Calculated properties

Sn2SbTe (space group R-3m) by DFT (r2SCAN) -> cell volume V (hexagonal axes) 362.6 Å³, number of formula units Z 3
Ca4MgIn3 (space group R-3m) by rev-vdW-DF2 -> volume of the unit cell (hexagonal axes) 687.7 Å³, number of atoms in the cell 24